Simulation summary

| Crystal | Space group | Method | Result |
|---|---|---|---|
| CdSb₂ | Pna2₁, no. 33 | DFT (r2SCAN) | unit cell volume (Z = 4) 432.0 Å³ |
| MgBe5S2Te4 | P3m1 | CHGNet 0.3.0+D3(BJ) (machine-learned potential) | conventional cell volume 244.5 Å³; number of formula units Z 1; volume per atom 20.37 Å³ |
| Hf₂ZrTi₂O₁₀ | R3m, no. 160 | DFT (PBEsol) | unit cell volume (hexagonal axes) 452.1 Å³; number of atoms in the cell 45 |
| PdCoNi₄ | Pmmm, no. 47 | DFT (r2SCAN) | unit cell volume 68.32 Å³; number of atoms in the cell 6; volume per atom 11.39 Å³ |
| Sr₂AgZn | P4/mmm, no. 123 | MACE-MPA-0 (machine-learned potential) | volume of the unit cell 122.6 Å³; number of formula units Z 1 |
| Y2RuCu | Fm-3m | DFT (r2SCAN) | conventional cell volume 320.8 Å³; number of atoms in the cell 16 |
| Sc₂WB₆ | Pbam, no. 55 | DFT (r2SCAN) | unit cell volume 352.1 Å³; number of formula units Z 4 |
| Mg₂NbZn₃ | P4/mmm, no. 123 | hybrid DFT (HSE06) | unit cell volume 102.0 Å³; number of formula units Z 1 |
| SrPdGa3 | Cmcm | DFT (r2SCAN) | conventional cell volume 403.0 Å³; number of formula units Z 4 |
| NaLaHf₂O₆ | Amm2, no. 38 | DFT (PBEsol) | unit-cell volume 269.8 Å³; number of formula units Z 2; volume per atom 13.49 Å³ |
| SiPH₆I | Cmc2₁, no. 36 | r²SCAN+D4 | unit cell volume (36 atoms) 602.3 Å³ |
| Cu₃Si | I4/mmm, no. 139 | r²SCAN+rVV10 | unit-cell volume 92.18 Å³; number of atoms in the cell 8 |
| B8 AlAs | - | r²SCAN+rVV10 | conventional cell volume 71.80 Å³; number of atoms in the cell 4; volume per atom 17.95 Å³ |
| RbLiTlAsO₄ | Cmc2₁, no. 36 | r²SCAN+rVV10 | cell volume 521.3 Å³; number of atoms in the cell 32; volume per atom 16.29 Å³ |
| NbMo₃S₆Se₂ | Pm, no. 6 | r²SCAN+D3(BJ) | unit-cell volume (Z = 1) 226.2 Å³; volume per atom 18.85 Å³ |
| Ni₃Ag₃Al₂ | Pmm2, no. 25 | hybrid DFT (HSE06) | unit cell volume (Z = 1) 111.0 Å³ |
| V₃Cr₃B | Fd3̄m, no. 227 | DFT (PBE) | unit cell volume 1345 Å³; number of atoms in the cell 112; volume per atom 12.01 Å³ |
| ZnN6 | P21/c | r²SCAN+rVV10 | volume of the unit cell (28 atoms) 373.7 Å³ |
| RuOsAl₂ | P4/mmm, no. 123 | DFT (PBEsol) | volume of the unit cell (4 atoms) 53.26 Å³; volume per atom 13.32 Å³ |
| D022-TiGa₃ | I4/mmm, no. 139 | MACE-MPA-0 (machine-learned potential) | unit cell volume 124.8 Å³; number of atoms in the cell 8 |
| CoIr₂ | Immm, no. 71 | DFT (r2SCAN) | cell volume V (6 atoms) 79.02 Å³ |
| Ga₂₄ReB₇N₃₂ | P1, no. 1 | DFT (r2SCAN) | unit cell volume (64 atoms) 657.3 Å³ |
| Sr3AsBr3 | Pm-3m | DFT (PBE) | unit cell volume 248.6 Å³; number of formula units Z 1; volume per atom 35.52 Å³ |
| NaAlS2 | C2/c | DFT (PBEsol) | unit cell volume 340.9 Å³; number of formula units Z 4 |